Computed values

| crystal | symmetry | method | result | expt. |
|---|---|---|---|---|
| TaFe4Ga | F-43m | r2SCAN meta-GGA | Ta magnetic moment -0.77 Bohr magnetons; Fe magnetic moment 2.34 Bohr magnetons; Ga magnetic moment -0.08 Bohr magnetons | - |
| trigonal chromium sesquisulfide | - | r2SCAN meta-GGA | Curie-Weiss temperature θCW -86 K | Curie-Weiss temperature -525 K (trigonal, fitted over 210-1100 K) |